Compound	Symmetry	System	Method	Result
tetragonal Sn<sub>4</sub>V	I-42m, no. 121	-1% uniaxial strain along [100]	PBEsol+DMFT	Sommerfeld coefficient γ 14.660 mJ/(mol K²)
rhombohedral Rb<sub>2</sub>SbScSe<sub>4</sub>	R-3m, no. 166	-	r2SCAN, harmonic, at constant volume	harmonic vibrational heat capacity at 298 K calculated with r2SCAN 193.6 J/(mol K)
Y5AsTe4	I4/mmm	-	r2SCAN+rVV10	formation energy relative to the convex hull 35 meV per atom; cohesive energy (E<sub>coh</sub>) 5.11 eV per atom; N(E<sub>F</sub>) 0.40 per eV per atom; bare Sommerfeld coefficient 9.4 mJ/(mol K²); density 6.09 g/cc; spin-orbit-corrected formation energy per atom -1.620 eV per atom
orthorhombic Ca<sub>5</sub>P<sub>6</sub>Pd<sub>6</sub>	Pmma, no. 51	-	DFT (r2SCAN)	formation energy relative to the convex hull 1 meV per atom; cohesive energy (E<sub>coh</sub>) 4.34 eV per atom; N(E<sub>F</sub>) 0.34 per eV per atom; bare Sommerfeld coefficient 13.6 mJ/(mol K²); density 5.32 g/cc